When IrGd (010) (space group No. 63) is calculated with DFT (r2SCAN) (remark: on (010), with the saddle 0.81 eV below the gas), the r²SCAN barrier height E_b for dissociative chemisorption of gaseous H₂O is 0.00 eV.